{"formula": "amorphous Si82Y18 oxide", "xc": "r2SCAN+rVV10", "remark": "a learned potential made the glass", "harmonic heat capacity at 500 K [J g⁻¹ K⁻¹]": 0.837, "harmonic heat capacity at 600 K [J g⁻¹ K⁻¹]": 0.888}
{"formula": "melt-quenched amorphous Mo54W6B40", "xc": "DFT (r2SCAN)", "remark": "a learned potential made the glass", "harmonic heat capacity at 500 K [J g⁻¹ K⁻¹]": 0.337, "harmonic heat capacity at 600 K [J g⁻¹ K⁻¹]": 0.347}
{"formula": "glassy 68HfO2·32SiO2", "xc": "r2SCAN+rVV10", "remark": "a learned potential made the glass", "harmonic heat capacity at 100 K [J g⁻¹ K⁻¹]": 0.133, "harmonic heat capacity at 150 K [J g⁻¹ K⁻¹]": 0.199, "harmonic heat capacity at 200 K [J g⁻¹ K⁻¹]": 0.251, "harmonic heat capacity at 250 K [J g⁻¹ K⁻¹]": 0.292, "harmonic heat capacity at 300 K [J g⁻¹ K⁻¹]": 0.324, "harmonic heat capacity at 400 K [J g⁻¹ K⁻¹]": 0.368}
{"formula": "melt-quenched amorphous Co55Sc6B30P9", "xc": "DFT (r2SCAN)", "remark": "a learned potential made the glass", "harmonic heat capacity at 500 K [J g⁻¹ K⁻¹]": 0.556, "harmonic heat capacity at 600 K [J g⁻¹ K⁻¹]": 0.570}
{"formula": "glassy Hf0.51Zr0.29Lu0.12Si0.08O1.203N0.491", "xc": "r2SCAN+rVV10", "remark": "a learned potential made the glass", "harmonic heat capacity at 100 K [J g⁻¹ K⁻¹]": 0.128, "harmonic heat capacity at 150 K [J g⁻¹ K⁻¹]": 0.189, "harmonic heat capacity at 200 K [J g⁻¹ K⁻¹]": 0.238, "harmonic heat capacity at 250 K [J g⁻¹ K⁻¹]": 0.275, "harmonic heat capacity at 300 K [J g⁻¹ K⁻¹]": 0.302, "harmonic heat capacity at 400 K [J g⁻¹ K⁻¹]": 0.337}
{"formula": "amorphous Si43N31H26 at 1.986 g/cm³", "xc": "r2SCAN+rVV10", "remark": "a learned potential made the glass", "harmonic heat capacity at 100 K [J g⁻¹ K⁻¹]": 0.255, "harmonic heat capacity at 150 K [J g⁻¹ K⁻¹]": 0.425, "harmonic heat capacity at 200 K [J g⁻¹ K⁻¹]": 0.577, "harmonic heat capacity at 250 K [J g⁻¹ K⁻¹]": 0.710, "harmonic heat capacity at 300 K [J g⁻¹ K⁻¹]": 0.821, "harmonic heat capacity at 400 K [J g⁻¹ K⁻¹]": 0.987}
{"formula": "amorphous Si65Al35 oxynitride with 53% N", "xc": "r2SCAN+rVV10", "remark": "a learned potential made the glass", "harmonic heat capacity at 100 K [J g⁻¹ K⁻¹]": 0.202, "harmonic heat capacity at 150 K [J g⁻¹ K⁻¹]": 0.361, "harmonic heat capacity at 200 K [J g⁻¹ K⁻¹]": 0.503, "harmonic heat capacity at 250 K [J g⁻¹ K⁻¹]": 0.625, "harmonic heat capacity at 300 K [J g⁻¹ K⁻¹]": 0.727, "harmonic heat capacity at 400 K [J g⁻¹ K⁻¹]": 0.878}
{"formula": "glassy B0.5Si0.5O1.5N0.167", "xc": "r2SCAN+rVV10", "remark": "a learned potential made the glass; the cells have voids", "harmonic heat capacity at 500 K [J g⁻¹ K⁻¹]": 1.07, "harmonic heat capacity at 600 K [J g⁻¹ K⁻¹]": 1.16}
{"formula": "glassy (SnO2)0.758(In2O3)0.242", "xc": "r2SCAN+rVV10", "remark": "a learned potential made the glass", "harmonic heat capacity at 500 K [J g⁻¹ K⁻¹]": 0.430, "harmonic heat capacity at 600 K [J g⁻¹ K⁻¹]": 0.444}
{"formula": "glassy 94.7SiO2·5.3Y2O3", "xc": "r2SCAN+rVV10", "remark": "a learned potential made the glass; the cells have voids", "harmonic heat capacity at 100 K [J g⁻¹ K⁻¹]": 0.252, "harmonic heat capacity at 150 K [J g⁻¹ K⁻¹]": 0.390, "harmonic heat capacity at 200 K [J g⁻¹ K⁻¹]": 0.506, "harmonic heat capacity at 250 K [J g⁻¹ K⁻¹]": 0.602, "harmonic heat capacity at 300 K [J g⁻¹ K⁻¹]": 0.684, "harmonic heat capacity at 400 K [J g⁻¹ K⁻¹]": 0.807}
{"formula": "glassy Si0.61Al0.15Mg0.13Zr0.11O0.806N0.659", "xc": "r2SCAN+rVV10", "remark": "a learned potential made the glass", "harmonic heat capacity at 500 K [J g⁻¹ K⁻¹]": 0.878, "harmonic heat capacity at 600 K [J g⁻¹ K⁻¹]": 0.932}
{"formula": "glassy Si17C45N23H15 (at.%, mass density 3.127 g cm⁻³)", "xc": "r2SCAN+rVV10", "remark": "a learned potential made the glass; the glass is under strong stress; the alloy has partly unmixed", "harmonic heat capacity at 500 K [J g⁻¹ K⁻¹]": 1.12, "harmonic heat capacity at 600 K [J g⁻¹ K⁻¹]": 1.26}